DFT results

Within HSE06, C<sub>9</sub>H<sub>7</sub>FeO<sub>4</sub> (No. 2) is found to have a calculated band gap of 3.16 eV.